According to TASK, C8H7BrS2 in P-1 has a CBM effective mass of 3.52 m0.
At the r2SCAN level, Co1 V1 Zr1 in Amm2 shows a plasma frequency of 1.25 eV, an rms Fermi velocity ⟨v_F²⟩^(1/2) of 1.08 ×10⁵ m/s, a λ × ρ0 of 37.3 ×10⁻¹⁶ Ω m², a min. plasma freq. of 1.14 eV, a maximum Drude plasma frequency of 1.31 eV and a ρ × λ (best axis) of 33.9 ×10⁻¹⁶ Ω m².